Within r²SCAN, cubic Laves phase YCo2 (Fd-3m) is found to have a unit cell volume (Z = 8) of 368.6 Å³. AuCa₃N (No. 62) was studied in r²SCAN, where its unit cell volume equals 443.8 Å³, its number of formula units Z equals 4 and its volume per atom equals 22.19 Å³. IrSb₂ (No. 14) was studied in MACE-MPA-0+D3(BJ) (machine-learned potential), where its unit cell volume (12 atoms) equals 262.7 Å³. L10 RhTi was studied in rev-vdW-DF2, where its unit cell volume (2 atoms) equals 29.38 Å³ and its volume per atom equals 14.69 Å³. Cs₄BTe₂I₃ (No. 12) was studied in r²SCAN, where its unit cell volume (Z = 2) equals 933.2 Å³. Ag₂Ba₂Se₃ (No. 12) was studied in r2SCAN+rVV10, where its unit cell volume (Z = 2) equals 388.8 Å³. CsPbI3 (P4/mbm) was studied in GGA-PBE, where its unit cell volume (10 atoms) equals 508.6 Å³. Within r²SCAN, Ta₂W₃C₅ (No. 187) is found to have a unit cell volume (10 atoms) of 108.1 Å³. Within EAM (force field), fcc Mo is found to have a unit cell volume of 69.90 Å³ and a number of atoms in the cell of 4. Within GGA-PBE, LiCo2GaO4 (C2/m) is found to have a unit cell volume (Z = 2) of 159.4 Å³. Within r2SCAN+SOC, Cd₂Sn₄Te₅S (No. 65) is found to have a unit cell volume of 724.6 Å³ and a number of formula units Z of 2. Within r²SCAN, Sn₆Rh₂Ge (No. 164) is found to have a unit cell volume (72 atoms) of 1763 Å³ and a volume per atom of 24.48 Å³. HgPbNaKCl₆ (No. 146) was studied in HSE, where its unit cell volume (hexagonal axes, Z = 3) equals 884.7 Å³. NbTaN₂ (No. 156) was studied in GGA-PBE, where its unit cell volume equals 105.5 Å³, its number of atoms in the cell equals 8 and its volume per atom equals 13.18 Å³. In₂PdZr (No. 63) was studied in r²SCAN, where its unit cell volume (16 atoms) equals 324.5 Å³ and its volume per atom equals 20.28 Å³. Within GGA-PBEsol, NbScPb₂O₆ (No. 123) is found to have a unit cell volume (Z = 1) of 132.9 Å³ and a volume per atom of 13.29 Å³.